With r²SCAN, we obtain for monoclinic Zn2Mg2Se3S in Pc a direction-averaged optical dielectric constant of 4.982 and a directionally averaged long-wavelength refractive index of 2.232.

With r²SCAN, we obtain for half-Heusler NiYSb (T = 300 K) an ω at 50% κph accumulation (100 nm grains) of 105 cm^-1 and an ω at 90% κph accumulation (100 nm grains) of 147 cm^-1.

With AM05, we obtain for orthorhombic PdV in Pmma a computed energy gap of 0.00 eV.

With HSE, we obtain for Cl at the C position in anti-CdI2-type ditantalum carbide (11.1% Cl doping) a near-Fermi-level density of states (DOS, window half-width ≈ 0.4 eV) of 0.309 states/eV per atom.

Calculations on an interstitial H atom in trigonal SrAs2O6 in P-31m with r2SCAN with HSE06 band edges yield an E(1+/1-) - E_VBM of 4.59 eV and an E_CBM - E(1+/1-) of 1.00 eV.

Calculations on S at the Cl position in orthorhombic TaI2Cl2 in Immm with r2SCAN+rVV10 with HSE06 band edges yield a full width at half maximum of the emission band at room temperature for hole capture at charge -1 of 0.34 eV.

Calculations on YMg5Au2 in Immm with r²SCAN yield an ε2^inter(3 eV) of 6.9 and an ε2^inter(5 eV) of 2.6.

With r2SCAN+rVV10, we obtain for tetragonal Ga2CuTe4 in I-42m a computed energy gap of 0.00 eV.